Task: estimate the DFT (PBE) result for B<sub>7</sub>O<sub>9</sub>F<sub>3</sub> (C2).
Answer: volume 27.6 Å^3/atom

Task: estimate the DFT (r2SCAN) result for TiPd<sub>2</sub>Te<sub>2</sub> (I-42d).
Answer: optical dielectric constant 18.71